First-principles data

formula; symmetry; method; result
YAuTe2; Cm; r²SCAN+rVV10; "calculated minimum direct band gap 0.79 eV; calculated Eg^SOC 0.67 eV"
monoclinic CuInTiS3; P21/m, no. 11; HSE06; "calculated minimum direct band gap 0.65 eV; calculated Eg^SOC 0.53 eV; calculated smallest same-k valence-to-conduction gap with SOC 0.65 eV"
orthorhombic RbScCr2O8; Pnma, no. 62; HSE06; "calculated minimum direct band gap 4.06 eV; calculated Eg^SOC 4.00 eV"
monoclinic Be2Sn2AsP3; C2, no. 5; HSE06; calculated minimum direct band gap 1.58 eV
tetragonal CuHgO2; I41/a, no. 88; HSE06; calculated minimum direct band gap 2.06 eV
trigonal Cs3NaBe2Cl8; P-3m1, no. 164; HSE06; "calculated minimum direct band gap 6.97 eV; calculated Eg^SOC 6.88 eV"
tetragonal Ba4Hf3O10; I4/mmm, no. 139; HSE06; "calculated minimum direct band gap 5.30 eV; calculated Eg^SOC 5.16 eV; calculated smallest same-k valence-to-conduction gap with SOC 5.21 eV"
tetragonal K2ZnMo2O8; P-4, no. 81; HSE06; calculated minimum direct band gap 5.51 eV
C9H8BrIOSe; P21; HSE06; "calculated minimum direct band gap 3.49 eV; calculated Eg^SOC 3.46 eV; calculated smallest same-k valence-to-conduction gap with SOC 3.49 eV"
Ag3ScO3; P-3m1; r²SCAN; calculated minimum direct band gap 0.23 eV
Ge5Si11; P1; HSE06; "calculated minimum direct band gap 1.40 eV; calculated Eg^SOC 1.03 eV; volumetric mass density 3.34 g/cm³; energy above the convex hull of competing phases 10 meV per atom"
orthorhombic CsTl2PbCl5; Immm, no. 71; HSE06; "calculated minimum direct band gap 3.48 eV; calculated Eg^SOC 2.81 eV; calculated smallest same-k valence-to-conduction gap with SOC 2.81 eV"